Computed values

Within r²SCAN+SOC, hole transport in LaAgOS (lanthanum silver oxysulfide) (P4/nmm, No. 129) is found to have a Seebeck coefficient at 600 K and a carrier concentration of 1e+18 cm⁻³ of 653 μV/K, a Seebeck coefficient at 600 K and a carrier concentration of 1e+19 cm⁻³ of 456 μV/K, a Seebeck coefficient at 600 K and a carrier concentration of 1e+20 cm⁻³ of 262 μV/K and a Seebeck coefficient at 600 K and a carrier concentration of 1e+21 cm⁻³ of 101 μV/K. Holes in K3B6O10Cl (R3m) was studied in r²SCAN+SOC (remark: The holes are so heavy that they may hop rather than move in bands, which the calculation assumes), where its Seebeck coefficient at 600 K and a carrier concentration of 1e+18 cm⁻³ equals 858 μV/K, its Seebeck coefficient at 600 K and a carrier concentration of 1e+19 cm⁻³ equals 660 μV/K, its Seebeck coefficient at 600 K and a carrier concentration of 1e+20 cm⁻³ equals 462 μV/K and its Seebeck coefficient at 600 K and a carrier concentration of 1e+21 cm⁻³ equals 266 μV/K. Hole transport in Na2HPO3 (sodium phosphite) (P21/c, No. 14) was studied in r²SCAN+SOC (remark: The holes are so heavy that they may hop rather than move in bands, which the calculation assumes), where its Seebeck coefficient at 600 K and a carrier concentration of 1e+18 cm⁻³ equals 830 μV/K, its Seebeck coefficient at 600 K and a carrier concentration of 1e+19 cm⁻³ equals 632 μV/K, its Seebeck coefficient at 600 K and a carrier concentration of 1e+20 cm⁻³ equals 434 μV/K and its Seebeck coefficient at 600 K and a carrier concentration of 1e+21 cm⁻³ equals 237 μV/K. Conduction electrons in BaZr(BO3)2 (barium zirconium borate) (R-3c, No. 167) was studied in HSE06+SOC, where its Seebeck coefficient at 600 K and a carrier concentration of 1e+18 cm⁻³ equals -638 μV/K, its Seebeck coefficient at 600 K and a carrier concentration of 1e+19 cm⁻³ equals -440 μV/K, its Seebeck coefficient at 600 K and a carrier concentration of 1e+20 cm⁻³ equals -248 μV/K and its Seebeck coefficient at 600 K and a carrier concentration of 1e+21 cm⁻³ equals -92 μV/K. Hole transport in Sn6SiO8 (F-43m, No. 216) was studied in r²SCAN+SOC, where its Seebeck coefficient at 600 K and a carrier concentration of 1e+18 cm⁻³ equals 751 μV/K, its Seebeck coefficient at 600 K and a carrier concentration of 1e+19 cm⁻³ equals 552 μV/K, its Seebeck coefficient at 600 K and a carrier concentration of 1e+20 cm⁻³ equals 354 μV/K and its Seebeck coefficient at 600 K and a carrier concentration of 1e+21 cm⁻³ equals 154 μV/K. Conduction electrons in BiCuSF2 (Cmcm, No. 63) was studied in HSE06+SOC, where its Seebeck coefficient at 600 K and a carrier concentration of 1e+18 cm⁻³ equals -540 μV/K, its Seebeck coefficient at 600 K and a carrier concentration of 1e+19 cm⁻³ equals -344 μV/K, its Seebeck coefficient at 600 K and a carrier concentration of 1e+20 cm⁻³ equals -167 μV/K and its Seebeck coefficient at 600 K and a carrier concentration of 1e+21 cm⁻³ equals -70 μV/K. Within r²SCAN+SOC, holes in Rh2TeO6 (P42/mnm) (remark: The undoped crystal's own electrons and holes change the coefficient by 10 μV/K or more up to 10²⁰ per cm³ at 300 K, up to 10²¹ at 600 K and up to 10²¹ at 900 K, and the second set's often at heavier doping and lower temperature too. Those values, of which some even have their sign reversed, hang on the gap, and on giving electrons and holes the same relaxation time. r2SCAN usually makes a gap too narrow. HSE06 gives these bands a gap of 1.50 eV) is found to have a Seebeck coefficient at 600 K and a carrier concentration of 1e+18 cm⁻³ of -155 μV/K, a Seebeck coefficient at 600 K and a carrier concentration of 1e+19 cm⁻³ of -154 μV/K, a Seebeck coefficient at 600 K and a carrier concentration of 1e+20 cm⁻³ of -133 μV/K and a Seebeck coefficient at 600 K and a carrier concentration of 1e+21 cm⁻³ of 100 μV/K. Within HSE06+SOC, hole transport in indium aluminum arsenide (In2AlAs3) (I-4m2, No. 119) is found to have a Seebeck coefficient at 600 K and a carrier concentration of 1e+18 cm⁻³ of 544 μV/K, a Seebeck coefficient at 600 K and a carrier concentration of 1e+19 cm⁻³ of 352 μV/K, a Seebeck coefficient at 600 K and a carrier concentration of 1e+20 cm⁻³ of 186 μV/K and a Seebeck coefficient at 600 K and a carrier concentration of 1e+21 cm⁻³ of 76 μV/K. Hole transport in RbBe2(BO3)F2 (RBBF) (R-3c, No. 167) was studied in HSE06+SOC, where its Seebeck coefficient at 600 K and a carrier concentration of 1e+18 cm⁻³ equals 778 μV/K, its Seebeck coefficient at 600 K and a carrier concentration of 1e+19 cm⁻³ equals 579 μV/K, its Seebeck coefficient at 600 K and a carrier concentration of 1e+20 cm⁻³ equals 381 μV/K and its Seebeck coefficient at 600 K and a carrier concentration of 1e+21 cm⁻³ equals 185 μV/K. Hole transport in strontium zinc hafnium nitride (SrZnHf2N4) (Cmcm, No. 63) was studied in HSE06+SOC, where its Seebeck coefficient at 600 K and a carrier concentration of 1e+18 cm⁻³ equals 636 μV/K, its Seebeck coefficient at 600 K and a carrier concentration of 1e+19 cm⁻³ equals 441 μV/K, its Seebeck coefficient at 600 K and a carrier concentration of 1e+20 cm⁻³ equals 270 μV/K and its Seebeck coefficient at 600 K and a carrier concentration of 1e+21 cm⁻³ equals 136 μV/K. Hole transport in BaMo2O4(PO4)2 (P21/c, No. 14) was studied in r²SCAN+SOC (remark: The holes are so heavy that they may hop rather than move in bands, which the calculation assumes), where its Seebeck coefficient at 600 K and a carrier concentration of 1e+18 cm⁻³ equals 818 μV/K, its Seebeck coefficient at 600 K and a carrier concentration of 1e+19 cm⁻³ equals 619 μV/K, its Seebeck coefficient at 600 K and a carrier concentration of 1e+20 cm⁻³ equals 421 μV/K and its Seebeck coefficient at 600 K and a carrier concentration of 1e+21 cm⁻³ equals 221 μV/K. Within r²SCAN+SOC, hole transport in barium strontium telluride (BaSr2Te3) (P-3m1, No. 164) is found to have a Seebeck coefficient at 600 K and a carrier concentration of 1e+18 cm⁻³ of 561 μV/K, a Seebeck coefficient at 600 K and a carrier concentration of 1e+19 cm⁻³ of 364 μV/K and a Seebeck coefficient at 600 K and a carrier concentration of 1e+20 cm⁻³ of 178 μV/K. Within r²SCAN+SOC, hole transport in Tl2O (thallium(I) oxide) (R-3m, No. 166) (remark: The undoped crystal's own electrons and holes change the coefficient by 10 μV/K or more up to 10¹⁸ per cm³ at 600 K and up to 10¹⁹ at 900 K, and the second set's often at heavier doping and lower temperature too. Those values, of which some even have their sign reversed, hang on the gap, and on giving electrons and holes the same relaxation time. r2SCAN usually makes a gap too narrow. HSE06 gives these bands a gap of 0.89 eV) is found to have a Seebeck coefficient at 600 K and a carrier concentration of 1e+18 cm⁻³ of 641 μV/K, a Seebeck coefficient at 600 K and a carrier concentration of 1e+19 cm⁻³ of 529 μV/K, a Seebeck coefficient at 600 K and a carrier concentration of 1e+20 cm⁻³ of 333 μV/K and a Seebeck coefficient at 600 K and a carrier concentration of 1e+21 cm⁻³ of 147 μV/K. Within HSE06+SOC, hole transport in BaInAsO (Pmc21, No. 26) is found to have a Seebeck coefficient at 600 K and a carrier concentration of 1e+18 cm⁻³ of 593 μV/K, a Seebeck coefficient at 600 K and a carrier concentration of 1e+19 cm⁻³ of 395 μV/K, a Seebeck coefficient at 600 K and a carrier concentration of 1e+20 cm⁻³ of 206 μV/K and a Seebeck coefficient at 600 K and a carrier concentration of 1e+21 cm⁻³ of 58 μV/K. Hole transport in monoclinic silver antimony sulfide (C2/c, No. 15) was studied in r²SCAN+SOC, where its Seebeck coefficient at 600 K and a carrier concentration of 1e+18 cm⁻³ equals 741 μV/K, its Seebeck coefficient at 600 K and a carrier concentration of 1e+19 cm⁻³ equals 543 μV/K, its Seebeck coefficient at 600 K and a carrier concentration of 1e+20 cm⁻³ equals 346 μV/K and its Seebeck coefficient at 600 K and a carrier concentration of 1e+21 cm⁻³ equals 159 μV/K. Conduction electrons in stannite copper cadmium germanium selenide (I-42m, No. 121) was studied in HSE06+SOC, where its Seebeck coefficient at 600 K and a carrier concentration of 1e+18 cm⁻³ equals -296 μV/K, its Seebeck coefficient at 600 K and a carrier concentration of 1e+19 cm⁻³ equals -129 μV/K and its Seebeck coefficient at 600 K and a carrier concentration of 1e+20 cm⁻³ equals -67 μV/K. Within HSE06+SOC, conduction electrons in Y(SeO4)F (C2/m, No. 12) is found to have a Seebeck coefficient at 600 K and a carrier concentration of 1e+18 cm⁻³ of -608 μV/K, a Seebeck coefficient at 600 K and a carrier concentration of 1e+19 cm⁻³ of -412 μV/K, a Seebeck coefficient at 600 K and a carrier concentration of 1e+20 cm⁻³ of -231 μV/K and a Seebeck coefficient at 600 K and a carrier concentration of 1e+21 cm⁻³ of -106 μV/K. Hole transport in sodium dysprosium sulfide (NaDyS2) (R-3m, No. 166) was studied in hybrid DFT (HSE06), where its Seebeck coefficient at 600 K and a carrier concentration of 1e+18 cm⁻³ equals 711 μV/K, its Seebeck coefficient at 600 K and a carrier concentration of 1e+19 cm⁻³ equals 513 μV/K, its Seebeck coefficient at 600 K and a carrier concentration of 1e+20 cm⁻³ equals 320 μV/K and its Seebeck coefficient at 600 K and a carrier concentration of 1e+21 cm⁻³ equals 147 μV/K. Within HSE06+SOC, conduction electrons in ordered GeSe0.8S0.2 (C2/m, No. 12) is found to have a Seebeck coefficient at 600 K and a carrier concentration of 1e+18 cm⁻³ of 26 μV/K, a Seebeck coefficient at 600 K and a carrier concentration of 1e+19 cm⁻³ of -247 μV/K, a Seebeck coefficient at 600 K and a carrier concentration of 1e+20 cm⁻³ of -157 μV/K and a Seebeck coefficient at 600 K and a carrier concentration of 1e+21 cm⁻³ of -69 μV/K. Hole transport in spinel MgRh2O4 (Fd-3m, No. 227) was studied in HSE06+SOC, where its Seebeck coefficient at 600 K and a carrier concentration of 1e+18 cm⁻³ equals 842 μV/K, its Seebeck coefficient at 600 K and a carrier concentration of 1e+19 cm⁻³ equals 644 μV/K, its Seebeck coefficient at 600 K and a carrier concentration of 1e+20 cm⁻³ equals 445 μV/K and its Seebeck coefficient at 600 K and a carrier concentration of 1e+21 cm⁻³ equals 250 μV/K. Within HSE06+SOC, holes in Ag2InGaS4 (I-4) is found to have a Seebeck coefficient at 600 K and a carrier concentration of 1e+18 cm⁻³ of 687 μV/K, a Seebeck coefficient at 600 K and a carrier concentration of 1e+19 cm⁻³ of 489 μV/K, a Seebeck coefficient at 600 K and a carrier concentration of 1e+20 cm⁻³ of 299 μV/K and a Seebeck coefficient at 600 K and a carrier concentration of 1e+21 cm⁻³ of 138 μV/K. Conduction electrons in Li2HfO3 (lithium hafnate) (C2/c, No. 15) was studied in HSE06+SOC, where its Seebeck coefficient at 600 K and a carrier concentration of 1e+18 cm⁻³ equals -585 μV/K, its Seebeck coefficient at 600 K and a carrier concentration of 1e+19 cm⁻³ equals -389 μV/K, its Seebeck coefficient at 600 K and a carrier concentration of 1e+20 cm⁻³ equals -212 μV/K and its Seebeck coefficient at 600 K and a carrier concentration of 1e+21 cm⁻³ equals -94 μV/K. Within HSE06+SOC, conduction electrons in potassium scandium sulfide (KScS2) (R-3m, No. 166) is found to have a Seebeck coefficient at 600 K and a carrier concentration of 1e+18 cm⁻³ of -658 μV/K, a Seebeck coefficient at 600 K and a carrier concentration of 1e+19 cm⁻³ of -460 μV/K, a Seebeck coefficient at 600 K and a carrier concentration of 1e+20 cm⁻³ of -266 μV/K and a Seebeck coefficient at 600 K and a carrier concentration of 1e+21 cm⁻³ of -104 μV/K. Within HSE06+SOC, hole transport in barium silicide (Ba3Si4) (P42/mnm, No. 136) is found to have a Seebeck coefficient at 600 K and a carrier concentration of 1e+18 cm⁻³ of -142 μV/K, a Seebeck coefficient at 600 K and a carrier concentration of 1e+19 cm⁻³ of 151 μV/K, a Seebeck coefficient at 600 K and a carrier concentration of 1e+20 cm⁻³ of 292 μV/K and a Seebeck coefficient at 600 K and a carrier concentration of 1e+21 cm⁻³ of 116 μV/K. Hole transport in Bi2O3 (bismuth oxide) (P21/c, No. 14) was studied in r²SCAN+SOC, where its Seebeck coefficient at 600 K and a carrier concentration of 1e+18 cm⁻³ equals 699 μV/K, its Seebeck coefficient at 600 K and a carrier concentration of 1e+19 cm⁻³ equals 500 μV/K, its Seebeck coefficient at 600 K and a carrier concentration of 1e+20 cm⁻³ equals 303 μV/K and its Seebeck coefficient at 600 K and a carrier concentration of 1e+21 cm⁻³ equals 110 μV/K. Conduction electrons in silver magnesium indium selenide (AgMg2InSe4) (I-42m, No. 121) was studied in HSE06+SOC, where its Seebeck coefficient at 600 K and a carrier concentration of 1e+18 cm⁻³ equals -362 μV/K, its Seebeck coefficient at 600 K and a carrier concentration of 1e+19 cm⁻³ equals -178 μV/K and its Seebeck coefficient at 600 K and a carrier concentration of 1e+20 cm⁻³ equals -55 μV/K. Conduction electrons in K2MoO4 (potassium molybdate) (C2/m, No. 12) was studied in HSE06+SOC, where its Seebeck coefficient at 600 K and a carrier concentration of 1e+18 cm⁻³ equals -729 μV/K, its Seebeck coefficient at 600 K and a carrier concentration of 1e+19 cm⁻³ equals -531 μV/K, its Seebeck coefficient at 600 K and a carrier concentration of 1e+20 cm⁻³ equals -333 μV/K and its Seebeck coefficient at 600 K and a carrier concentration of 1e+21 cm⁻³ equals -145 μV/K. Within r²SCAN+SOC, conduction electrons in lanthanum niobium oxide (LaNb3O9) (P21/m, No. 11) is found to have a Seebeck coefficient at 600 K and a carrier concentration of 1e+18 cm⁻³ of -705 μV/K, a Seebeck coefficient at 600 K and a carrier concentration of 1e+19 cm⁻³ of -507 μV/K, a Seebeck coefficient at 600 K and a carrier concentration of 1e+20 cm⁻³ of -312 μV/K and a Seebeck coefficient at 600 K and a carrier concentration of 1e+21 cm⁻³ of -137 μV/K. Hole transport in TiSnGeO6 (P-31c, No. 163) was studied in HSE06+SOC, where its Seebeck coefficient at 600 K and a carrier concentration of 1e+18 cm⁻³ equals 770 μV/K, its Seebeck coefficient at 600 K and a carrier concentration of 1e+19 cm⁻³ equals 572 μV/K, its Seebeck coefficient at 600 K and a carrier concentration of 1e+20 cm⁻³ equals 375 μV/K and its Seebeck coefficient at 600 K and a carrier concentration of 1e+21 cm⁻³ equals 188 μV/K. Within HSE06+SOC, conduction electrons in elpasolite K2LiAlF6 is found to have a Seebeck coefficient at 600 K and a carrier concentration of 1e+18 cm⁻³ of -508 μV/K, a Seebeck coefficient at 600 K and a carrier concentration of 1e+19 cm⁻³ of -312 μV/K and a Seebeck coefficient at 600 K and a carrier concentration of 1e+20 cm⁻³ of -134 μV/K. Conduction electrons in Ca2N2F (C2/c, No. 15) was studied in r²SCAN+SOC (remark: The undoped crystal's own electrons and holes change the coefficient by 10 μV/K or more up to 10²¹ per cm³ at 300 K, up to 10²¹ at 600 K and up to 10²¹ at 900 K, and the second set's often at heavier doping and lower temperature too. Those values, of which some even have their sign reversed, hang on the overlap, and on giving electrons and holes the same relaxation time. r2SCAN can close a real gap. HSE06 gives these bands no gap), where its Seebeck coefficient at 600 K and a carrier concentration of 1e+18 cm⁻³ equals -2 μV/K, its Seebeck coefficient at 600 K and a carrier concentration of 1e+19 cm⁻³ equals -2 μV/K, its Seebeck coefficient at 600 K and a carrier concentration of 1e+20 cm⁻³ equals -1 μV/K and its Seebeck coefficient at 600 K and a carrier concentration of 1e+21 cm⁻³ equals 3 μV/K. Within r²SCAN+SOC, electrons in YTe2 (P4/nmm) (remark: The undoped crystal's own electrons and holes change the coefficient by 10 μV/K or more up to 10²¹ per cm³ at 300 K, up to 10²¹ at 600 K and up to 10²¹ at 900 K, and the second set's often at heavier doping and lower temperature too. Those values, of which some even have their sign reversed, hang on the overlap, and on giving electrons and holes the same relaxation time. r2SCAN can close a real gap) is found to have a Seebeck coefficient at 600 K and a carrier concentration of 1e+21 cm⁻³ of 2 μV/K.